Task: estimate the r2SCAN result for Rb₂ZrF₆ (P-3m1).
Answer: r.m.s. amplitude of thermal vibration of Rb along the c-axis at T = 298 K 0.147 Å, u_rms,⊥c(Rb, 298 K) 0.140 Å, r.m.s. amplitude of thermal vibration of Zr along the c-axis at T = 298 K 0.118 Å, u_rms,⊥c(Zr, 298 K) 0.107 Å, r.m.s. amplitude of thermal vibration of F along the c-axis at T = 298 K 0.170 Å and u_rms,⊥c(F, 298 K) 0.171 Å

Q: What does r2SCAN give for PbSrHfS₄ (Cmmm)?
A: The average volume per atom is 25.7 A^3/atom.

Q: What does r2SCAN+rVV10 give for Ba2InBiO (P21/m)?
A: The rms vibrational amplitude of Bi in the a direction at 298 K is 0.112 Å, the √⟨u_b²⟩ of Bi at 298 K is 0.105 Å, the r.m.s. amplitude of thermal vibration of Bi along the c-axis at T = 298 K is 0.128 Å, the rms vibrational amplitude of O in the a direction at 298 K is 0.115 Å, the √⟨u_b²⟩ of O at 298 K is 0.115 Å and the r.m.s. amplitude of thermal vibration of O along the c-axis at T = 298 K is 0.126 Å.

Experimentally, CuInTe2 (chalcopyrite, I-42d) has a bulk modulus of 45.4 GPa.
Q: What does r2SCAN+rVV10 give for CuAu-ordered CuInTe₂?
A: The incompressibility is 52 GPa.